DFT results

Mg2IrSb (P63/mmc) | DFT (r2SCAN) | Fermi-level density of states g(E_F) in the presence of SOC 0.21 per eV per atom
tetragonal Bi1 La5 S4 (I4/mmm) | r2SCAN+rVV10 | Fermi-level density of states g(E_F) in the presence of SOC 0.49 per eV per atom
monoclinic Hf4 Pt1 Rh5 (C2/m) | DFT (r2SCAN) | Fermi-level density of states g(E_F) in the presence of SOC 0.32 per eV per atom | cohesive energy with SOC 6.54 eV per atom
cubic Bi4 Ca1 Cu3 O12 (Im-3) | r2SCAN+U | Fermi-level density of states g(E_F) in the presence of SOC 0.14 per eV per atom
cubic Pd1 Rh1 Sc1 Sn1 (F-43m) | DFT (r2SCAN) | Fermi-level density of states g(E_F) in the presence of SOC 0.58 per eV per atom
hexagonal Au1 Ge1 La1 (P6_3/mmc) | DFT (r2SCAN) | Fermi-level density of states g(E_F) in the presence of SOC 0.24 per eV per atom
PdPtGe (F-43m) | DFT (r2SCAN) | Fermi-level density of states g(E_F) in the presence of SOC 0.48 per eV per atom
HfTi2NiPd3As4 (Pm) | DFT (r2SCAN) | Fermi-level density of states g(E_F) in the presence of SOC 0.16 per eV per atom